With HSE, we obtain for LaMgZn2 (space group Amm2) a S-wave velocity of the polycrystalline material of 1.883 km/s and a Debye temperature ΘD from the average sound velocity of 217.5 K.
Calculations on the iron chromium tungsten oxide FeCrWO6 (space group P42nm) (temperature: 300) with Boltzmann equation in the hybrid HSE06 yield a mean relative phonon linewidth at 300 K (BTE, HSE06) of 2.42 % and a relative weight of the Wigner coherence term in κ_lat at 300 K (BTE with the HSE06 hybrid functional) of 6.71 %.
Calculations on Pd7Tl (space group I4/mmm) with GGA-PBEsol yield a C33 of 215.0 GPa, a C44 of 72.40 GPa, a ν_VRH of 0.383, a polycrystalline longitudinal elastic wave velocity vl of 4.369 km/s, a S-wave velocity of the polycrystalline material of 1.899 km/s and a Debye temperature ΘD from the average sound velocity of 257.3 K.
Calculations on SrPd5Si2 (space group Immm) with r²SCAN yield a spectral extent of optical hyperbolicity of 0.00 eV and an interband ε2 averaged over 800–2500 nm of 35.
With r²SCAN, we obtain for the Pd-Cu-Sn compound Pd2CuSn (space group P4/mmm) (at a pressure of 6 GPa) (remark: without LO-TO splitting) a top zone-centre optical mode of 219 cm⁻¹.
With r2SCAN+rVV10, we obtain for Pm-3m PrHg(111) on P-3m1 PtS2(0001) (remark: this method failed a lab check: work of separation) an ideal work of separation of 1.54 J/m².
With r²SCAN, we obtain for the magnesium cobalt boride MgCo2B6 (space group Immm) a resistivity–mean free path product along the worst axis of 63.8 ×10⁻¹⁶ Ω m².
Calculations on the zirconium sulfide Zr2S3 (space group C2/m) with r²SCAN yield a D(EF) of 0.47 per eV per atom.
With r2SCAN shifted to the HSE06 gap, we obtain for Ca3SiP4 (space group Pnma) a static refractive index n(0) of 3.19, a high-frequency dielectric constant of 10.2, an optical constant n at 589 nm of 4.20, a Δn (long-wavelength limit) of 0.275, a Δn(589 nm) of 1.040 and a direct absorption edge (α = 1 μm⁻¹) of 2.10 eV.
Calculations on Rb2NaCo(CN)6 (space group P21/c) with r2SCAN shifted to the HSE06 gap yield a direct absorption edge (α = 1 μm⁻¹) of 6.94 eV, a calculated absorption onset energy minus bandgap of 0.07 eV, a direct absorption edge (α = 10 μm⁻¹) of 7.72 eV, a coefficient of direct absorption for 589 nm light of 0.00 per μm and an ideal PCE at 0.5 μm absorber thickness (direct transitions only) of 0.0 %.
With r²SCAN, we obtain for the neutral V_O defect (site 3 of 4) in lithium ytterbium tungsten oxide LiYbW2O8 (space group P2/c) (calculated in a cell of 48 atoms) a mean density of states in a window of roughly ±0.4 eV centred on EF of 0.349 states/eV per atom.
Calculations on the zirconium niobium molybdenum carbide Zr3Nb2MoC6 (space group R3m) with r²SCAN yield a ΔHf of -0.74 eV atom⁻¹.